First-principles data

Q: What does PBEsol give for CoMo4Ti [C2/m]?
A: The volume of the unit cell is 174.7 Å³ and the number of formula units Z is 2.

Task: estimate the PBEsol result for Ru2ZnGa [I4/mmm].
Answer: conventional cell volume (16 atoms) 220.1 Å³ and volume per atom 13.76 Å³

Task: estimate the RPBE result for TlSe-type InTlSe2.
Answer: unit cell volume (16 atoms) 519.4 Å³

Q: What does PBEsol give for Ge3Si [P-4m2]?
A: The cell volume is 87.94 Å³ and the number of formula units Z is 1.

Task: estimate the r2SCAN result for WZnRa2O6 [R-3m].
Answer: volume of the conventional unit cell (hexagonal axes, Z = 6) 871.8 Å³ and volume per atom 14.53 Å³

Q: What does PBEsol give for Lu2Ge2O7 [C2/m]?
A: The cell volume (Z = 2) is 297.7 Å³ and the volume per atom is 13.53 Å³.

Q: What does optB88-vdW give for ordered Hf0.5Zr0.5SeTe [P-6m2]?
A: The cell volume V is 170.1 Å³ and the number of atoms in the cell is 6.

Task: estimate the r2SCAN result for Pb5LiCs3 [I4mm].
Answer: unit-cell volume 855.9 Å³ and number of formula units Z 2

Task: estimate the PBEsol result for InScLuN3 [Imm2].
Answer: unit cell volume 148.0 Å³, number of formula units Z 2 and volume per atom 12.34 Å³

Task: estimate the r²SCAN+rVV10 result for Pb12Cs12B12Se37 [P1].
Answer: cell volume 2305 Å³ and number of atoms in the cell 73

Q: What does r²SCAN+rVV10 give for Co4WTa5 [P4/mmm] (remark: doubtful: a missing or small moment may come from starting with too little spin, or none)?
A: The unit-cell volume is 144.4 Å³, the number of atoms in the cell is 10 and the volume per atom is 14.44 Å³.

Task: estimate the r2SCAN result for RhCo2 [Cmcm].
Answer: cell volume 143.8 Å³, number of atoms in the cell 12 and volume per atom 11.98 Å³

Q: What does PBE give for BiGaSr6O2 [P4/mmm]?
A: The cell volume (Z = 1) is 276.1 Å³.

Task: estimate the r2SCAN result for NaBaLaBr6 [P3].
Answer: cell volume (Z = 1) 277.1 Å³ and volume per atom 30.78 Å³

Task: estimate the optB88-vdW result for SnAuNa2 [F-43m].
Answer: cell volume V 358.5 Å³ and number of formula units Z 4

Q: What does r²SCAN+rVV10 give for Ba20CsO20 [Fmmm]?
A: The unit cell volume (Z = 4) is 4305 Å³.

Q: What does rSCAN give for AlInN2 [Pmn2_1]?
A: The cell volume is 101.6 Å³ and the number of formula units Z is 2.

Task: estimate the PBE result for W2Ti3Si3 [P6_3/mcm].
Answer: unit cell volume (16 atoms) 245.0 Å³ and volume per atom 15.31 Å³

Task: estimate the r2SCAN result for AuKSe2 [P4/mbm].
Answer: unit cell volume (Z = 2) 223.3 Å³

Q: What does MS0 give for GaAuTe2 [I-42d]?
A: The conventional cell volume (16 atoms) is 468.6 Å³.

Q: What does rev-vdW-DF2 give for As2TeSe2 [C2/m]?
A: The cell volume (20 atoms) is 513.2 Å³.

Q: What does PBEsol give for InCaO6I [P312]?
A: The unit cell volume (Z = 1) is 122.5 Å³.

Task: estimate the r²SCAN+rVV10 result for PdBa2O2I2 [I4/mmm].
Answer: unit cell volume (14 atoms) 361.2 Å³

Task: estimate the r2SCAN result for ZnInAlSeS3 [P1].
Answer: unit cell volume (7 atoms) 164.8 Å³

Q: What does r2SCAN give for GaNi8 [I4/mmm]?
A: The unit cell volume (Z = 2) is 193.6 Å³ and the volume per atom is 10.75 Å³.

Q: What does r2SCAN give for ZnPbSSe [P4/mmm]?
A: The volume of the unit cell is 93.59 Å³, the number of formula units Z is 1 and the volume per atom is 23.40 Å³.

Task: estimate the PET-OMAD-S (machine-learned potential) result for AlAu2Mg [Fm-3m].
Answer: volume of the unit cell 263.9 Å³ and number of atoms in the cell 16

Q: What does r²SCAN+D3(BJ) give for CdI2-type MgI2?
A: The cell volume V is 103.3 Å³ and the number of atoms in the cell is 3.

Q: What does LDA give for Ba3CaRu2S9 [P-3m1]?
A: The conventional cell volume is 332.6 Å³, the number of formula units Z is 1 and the volume per atom is 22.18 Å³.

Task: estimate the optB86b-vdW result for Mg2Si2Te3 [R-3m].
Answer: cell volume (hexagonal axes, Z = 3) 554.6 Å³ and volume per atom 26.41 Å³

Task: estimate the PET-OMat-S (machine-learned potential) result for hexagonal delafossite CuYO2.
Answer: volume of the conventional unit cell (Z = 2) 124.5 Å³

Q: What does r²SCAN+U give for Dy5V2O12 [P-1]?
A: The unit-cell volume is 240.9 Å³ and the number of atoms in the cell is 19.